Within r²SCAN+rVV10 shifted to the HSE06 gap, C16H12F3NO4 (space group P-1) is found to have a n∞ of 1.87, an optical dielectric constant of 3.51, a real refractive index (589 nm) of 2.04, a Δn (long-wavelength limit) of 0.680, a birefringence Δn at 589 nm of 1.001 and a direct optical absorption onset E_onset at 1 μm⁻¹ of 2.85 eV.
Within r²SCAN shifted to the HSE06 gap, Cd2PdPuO6 (cadmium palladium plutonium oxide) (space group C2/m) is found to have a calculated absorption edge offset above Eg of 0.03 eV, a direct optical absorption onset E_onset at 10 μm⁻¹ of 2.20 eV and a maximum theoretical PV efficiency for a 0.5-micrometer-thick absorber (direct absorption only) of 21.4 %.
Within r²SCAN, Rb3Sr2BiO6 (space group C2/m) is found to have a first-neighbor distance r(Bi–O) of 2.17 Å, a first-neighbor distance r(Sr–O) of 2.54 Å and a first-neighbor distance r(Rb–O) of 2.84 Å.
Within r²SCAN+rVV10, C20H14CuO10 (space group P-1) is found to have a VB effective density of states at room temperature of 6.5e+20 cm^-3, a splitting between the top valence band and the next same-spin band of 0.69 eV and an absolute VBM↑–VBM↓ separation of 0.45 eV.